Simulation summary

We ran r2SCAN on NiRuS<sub>4</sub> (P2<sub>1</sub>/c) and found that its unit-cell volume (12 atoms) is 181.7 Å³ and its volume per atom is 15.14 Å³.
When In2Al3As4Sb (Imm2) is calculated with r2SCAN, the unit-cell volume (20 atoms) is 523.7 Å³.
When ScAuGe (P6<sub>3</sub>mc) is calculated with PBE, the unit-cell volume (6 atoms) is 113.9 Å³.
We ran PBEsol on Ti<sub>2</sub>AlN (P6<sub>3</sub>/mmc) and found that its unit-cell volume (Z = 2) is 103.0 Å³ and its volume per atom is 12.87 Å³.
We ran r2SCAN on Cu<sub>2</sub>SiS<sub>2</sub>Te (Imm2) and found that its unit-cell volume (12 atoms) is 241.4 Å³.
We ran PET-MAD-S 1.6 (machine-learned potential) on Ge<sub>2</sub>Sc<sub>2</sub>Te<sub>5</sub> (Cm) and found that its unit-cell volume is 529.4 Å³ and its number of formula units Z is 2.
When Nb<sub>5</sub>Ir (Cmmm) is calculated with r2SCAN, the unit-cell volume (12 atoms) is 206.3 Å³ and the volume per atom is 17.19 Å³.
We ran PET-OMAD-S (machine-learned potential) on NbW<sub>2</sub>MoSi<sub>8</sub> (P2/m) and found that its unit-cell volume (Z = 1) is 163.2 Å³.